DFT results

crystal & symmetry & theory & result \\
\hline
rhombohedral SnGeCO & R3m, No. 160 & SevenNet-0 (machine-learned potential) & unit cell volume (hexagonal axes, 12 atoms) 186.0 Å³ \\
ellisite (Tl3AsS3) & R3m & PBE & unit cell volume (hexagonal axes) 612.1 Å³; number of atoms in the cell 21; volume per atom 29.15 Å³ \\
orthorhombic WReSnNbS8 & Pmm2, No. 25 & LDA & unit cell volume (Z = 1) 221.0 Å³; volume per atom 18.42 Å³ \\
HfCo4Ge6 & I-42m & r²SCAN & unit cell volume (22 atoms) 321.1 Å³ \\
FeAl & Pm-3m & PBE & unit cell volume (2 atoms) 23.95 Å³ \\
cubic CdMgRb2F6 & Fm-3m, No. 225 & mBEEF & unit cell volume (40 atoms) 622.5 Å³; volume per atom 15.56 Å³ \\
tetragonal Ga5CoPu & P4/mmm, No. 123 & r²SCAN & unit cell volume 119.8 Å³; number of formula units Z 1 \\
rhombohedral Zn2SeTe & R3m, No. 160 & r²SCAN & unit cell volume (hexagonal axes) 307.5 Å³; number of formula units Z 3 \\
LaAuO2 & Pnnm & MACE-MPA-0 (machine-learned potential) & unit cell volume (8 atoms) 139.6 Å³; volume per atom 17.44 Å³ \\
NiAs-type AlAs & P63/mmc & LAK & unit cell volume (Z = 2) 73.28 Å³ \\
hexagonal Cu2AsTe & P-6m2, No. 187 & mBEEF & unit cell volume (4 atoms) 69.78 Å³; volume per atom 17.44 Å³ \\
trigonal ordered Cd0.5Hg0.5S & P3m1, No. 156 & PET-OMAD-S (machine-learned potential) & unit cell volume (4 atoms) 100.1 Å³ \\
rhombohedral Ga6Ti2SiC & R-3m, No. 166 & PBEsol & unit cell volume (hexagonal axes) 468.0 Å³; number of atoms in the cell 30 \\
tetragonal W2TiO6 & P4_2/mnm, No. 136 & PBEsol & unit cell volume (18 atoms) 194.0 Å³; volume per atom 10.78 Å³ \\
hexagonal RbAgNO3F & P-6m2, No. 187 & r²SCAN & unit cell volume 115.4 Å³; number of atoms in the cell 7 \\
orthorhombic BiMg2KRbSb & Pmm2, No. 25 & PBEsol & unit cell volume 199.4 Å³; number of formula units Z 1 \\
monoclinic PbSn2Cd3As3Sb3 & Cm, No. 8 & LDA & unit cell volume (24 atoms) 740.0 Å³; volume per atom 30.84 Å³ \\
hexagonal PbBaSe2 & P6_3/mmc, No. 194 & SCAN & unit cell volume 260.5 Å³; number of atoms in the cell 8; volume per atom 32.57 Å³ \\
SiC & P63/mmc & PBEsol & unit cell volume (4 atoms) 33.40 Å³ \\
monoclinic SnPb4S4Se & Cm, No. 8 & HSE06 & unit cell volume 537.0 Å³; number of atoms in the cell 20; volume per atom 26.85 Å³ \\
Ca2TmSbO6 & R-3 & HSE06 & unit cell volume (hexagonal axes, 30 atoms) 391.8 Å³ \\
rhombohedral RbSbSeTe & R3m, No. 160 & HSE06 & unit cell volume (hexagonal axes, Z = 3) 406.9 Å³ \\
monoclinic ordered Zr0.5Ti0.5Cl3 & C2, No. 5 & r²SCAN+rVV10 & unit cell volume (16 atoms) 390.4 Å³ \\
trigonal MoVTiN3 & P3m1, No. 156 & PET-OMat-S (machine-learned potential) & unit cell volume 56.93 Å³; number of atoms in the cell 6 \\